Compound; Space group; Functional; Result
SiH3F; P21/c; revPBE+D3; D_calc 1.27 g/cm³
KBi3O6; R3; DFT (r2SCAN); "D_calc 7.54 g/cm³; formation energy with respect to competing phases 17 meV per atom; E_coh per atom 3.74 eV/atom"